formula; space group; system; theory; result; lab value
tetragonal AlCoCu2; P4mm, #99; -; DFT (PBEsol); V/N 11.5 Å³ per atom; -
monoclinic In3Sn2; C2/m, #12; (110) face, 9.2 Å thin film; DFT (PBE); surface energy per unit area 0.31 J m-2; -
orthorhombic Cr2OCl2; Fddd, #70; -; hybrid DFT (HSE06); "maximum local magnetic moment 3.08 Bohr magnetons; saturation magnetization 0.00 T; energy change from FM to the most stable non-FM ordering -48 meV per magnetic atom"; -
orthorhombic Mn(OH)Cl; Pnma, #62; -; r2SCAN+U+rVV10; "maximum local magnetic moment 4.20 Bohr magnetons; saturation magnetization 0.00 T; energy change from FM to the most stable non-FM ordering -4 meV per magnetic atom"; -
BeHgS2; R3m; +1.2% uniaxial strain along [0001]; DFT (PBEsol); "polycrystalline P-wave velocity 4.287 km/s; aggregate shear-wave velocity VS 2.246 km/s; Debye temperature (elastic) 279.0 K"; -
PdS2Br6; P-1; -; r2SCAN+rVV10; V/N 28.3 Å³ per atom; -
rhombohedral Sc4GaN5; R-3m, #166; indium replacing gallium, substituted fraction x = 1/4; DFT (PBEsol); "calculated width of the largest electronic gap close to EF 0.325 eV; calculated energy gap between occupied and unoccupied states 0.325 eV"; -
Sc2O3; R-3c; -; r2SCAN+D4; "volumetric mass density 3.95 g cm⁻³; energy relative to competing phases 36 meV/atom"; Sc2O3 (Ia-3): density = 3.864 g/cm³ (powder, given as specific gravity)
NaBaAl4O6N; P31c; -; hybrid DFT (HSE06); calculated band gap Eg 6.25 eV; -
rhombohedral InBO2; R3, #146; -; DFT (r2SCAN); V/N 15.2 Å³ per atom; -
trigonal GeSSe; P3m1, #156; -; PBEsol+D3; V/N 20.1 Å³ per atom; -
tetragonal CdAlGaS4; I-4, #82; -; HSEsol; calculated band gap Eg 3.53 eV; -
SnS2; -; two-dimensional (2D) nanosheet, bilayer, parallel stacking, S over Sn; PBE+D3(BJ); E_vac − E_CBM 5.40 eV; -
cubic VCrPt6; Fm-3m, #225; -; DFT (PBE); net magnetic moment μ 0.49 μB per atom; -
tetragonal Rb2CdSiTe4; I-42m, #121; -; r2SCAN+rVV10; enthalpy of formation -0.75 eV/atom; -
AuGa2; Fm-3m; at 10 GPa; WC; frequency of the lowest Γ-point optical mode (negative values denote imaginary frequencies) 175.7 cm-1; -